Simulation summary

r²SCAN run on AgScSCl2 (P21/m) finished: conventional cell volume = 239.5 Å³, number of atoms in the cell = 10
r²SCAN-L run on Tl6SeI4 (P4/mnc) finished: unit cell volume = 870.5 Å³, number of formula units Z = 2
HSE run on Mg5Hg2Se3Te4 (R3m) finished: volume of the conventional unit cell (hexagonal axes) = 1300 Å³, number of formula units Z = 3
PET-OMat-S (machine-learned potential) run on isoferroplatinum (FePt3) (remark: not the ground state) finished: cell volume (Z = 1) = 59.62 Å³
GGA-PBEsol run on Re4FeSi3 (I4/mcm) finished: cell volume (32 atoms) = 413.9 Å³
rMS-RPBEl run on Rb2CaHgF6 (Fm-3m) finished: cell volume V = 794.6 Å³, number of atoms in the cell = 40
PET-OMat-S (machine-learned potential) run on GaAg (Pm-3m) finished: unit cell volume = 35.66 Å³, number of atoms in the cell = 2
r²SCAN run on InGa3BAs5 (R3m) finished: volume of the conventional unit cell (hexagonal axes, 30 atoms) = 662.4 Å³
r²SCAN+rVV10 run on alpha-As2Te3 (C2/m) finished: cell volume V = 585.8 Å³, number of atoms in the cell = 20
GGA-PBEsol run on La2NiPdZn (Imm2) finished: conventional cell volume = 208.5 Å³, number of formula units Z = 2, volume per atom = 20.85 Å³
r²SCAN+rVV10 run on BiPtTe (P3m1) finished: volume of the unit cell = 77.40 Å³, number of atoms in the cell = 3, volume per atom = 25.80 Å³
r²SCAN run on U10Si9 (C2/m) finished: conventional cell volume = 696.9 Å³, number of formula units Z = 2
GFN1-xTB (tight binding) run on PtCu15 (P-6m2) finished: unit cell volume = 225.8 Å³, number of formula units Z = 1, volume per atom = 14.11 Å³
r²SCAN run on LiCaAl3N4 (I41/a) finished: cell volume = 1593 Å³, number of atoms in the cell = 144, volume per atom = 11.06 Å³
GGA-PBEsol run on Cu2ICl (P-4m2) finished: unit cell volume = 89.14 Å³, number of formula units Z = 1, volume per atom = 22.28 Å³
MACE-MPA-0 (machine-learned potential) run on CsAuCdTe2 (Cmme) finished: unit cell volume = 778.6 Å³, number of atoms in the cell = 20
SevenNet-l3i5 (machine-learned potential) run on Mg3SSe2 (Imm2) finished: unit cell volume (12 atoms) = 307.4 Å³
r²SCAN run on DyWC2 (Pnma) finished: unit cell volume (Z = 4) = 207.4 Å³
r²SCAN run on CdHgSe2 (P-4m2) finished: unit-cell volume = 117.2 Å³, number of formula units Z = 1
rVV10 run on AgIn2SnBi (P3m1) finished: unit-cell volume = 147.2 Å³, number of atoms in the cell = 5
SevenNet-0 (machine-learned potential) run on NbNi3 (R-3m) finished: volume of the conventional unit cell (hexagonal axes, Z = 9) = 444.4 Å³
r²SCAN run on Sr3Pd2Sn7 (Cmmm) finished: conventional cell volume (Z = 2) = 649.9 Å³
PET-OMat-S (machine-learned potential) run on Sc2HfZrRh12 (I4/mmm) finished: unit cell volume (32 atoms) = 487.4 Å³
MACE-MPA-0+D3(BJ) (machine-learned potential) run on Sn4TeS7 (P3m1) finished: unit cell volume (12 atoms) = 282.8 Å³